First-principles data

| crystal | space group | system | theory | remark | formation energy with the Fermi level at midgap [eV] |
|---|---|---|---|---|---|
| ZnMo2O7 | P21 | O vacancy, site 2a at 0.25 0.79 0.41, in the growth that favours it most | r2SCAN with HSE06 band edges | From another starting structure this defect rearranged the whole cell, so a lower form exists, its energies are upper limits, and its levels may be wrong | 1.38 |
| Cd3BeSe4 | P-43m | Er replacing Cd, at the defect's most favorable μ limit | r2SCAN+rVV10 with HSE06 band edges | - | 0.71 |
| lanthanum aluminum oxide (LaAlO3) | Cmcm | Al-on-La antisite, 8e site at (0.33, 0, 0), most favorable growth conditions for the defect | r2SCAN with HSE06 band edges | - | 2.94 |
| Ca4(CN2)N2 | Pnma | Mg replacing Ca, Wyckoff 4c, x = 0.11, y = 0.25, z = 0.17, in the chemical potential limit that most favors the defect | r2SCAN with HSE06 band edges | - | 0.10 |
| 2H-WS2 | P63/mmc | Ge on S's site, in the growth that favours it most | r2SCAN+rVV10 with HSE06 band edges | - | 1.97 |
| ordered Hg0.25Cd0.75Te | I-42m | Er replacing Hg, at the defect's most favorable μ limit | r2SCAN+rVV10 with HSE06 band edges | - | 1.03 |
| ordered Hg0.25Zn0.75Se | Pmn21 | interstitial H, at the defect's most favorable μ limit | r2SCAN+rVV10 with HSE06 band edges | - | 1.56 |
| Y3ScO6 | Ia-3 | interstitial O, in the growth that favours it most | r2SCAN with HSE06 band edges | - | 0.27 |
| spinel Y2MgSe4 | - | interstitial Se, at the defect's most favorable μ limit | r2SCAN+rVV10 with HSE06 band edges | - | 1.31 |
| zircon-type terbium orthophosphate | - | Ca replacing Tb, at the defect's most favorable μ limit | r2SCAN with HSE06 band edges | further charges may be stable | -1.10 |
| MgTiIrAl | F-43m | B replacing Al, at the defect's most favorable μ limit | r2SCAN with HSE06 band edges | - | 3.14 |
| In3AlO6 | R-3 | Mg on In's site, in the growth that favours it most | r2SCAN with HSE06 band edges | - | 1.32 |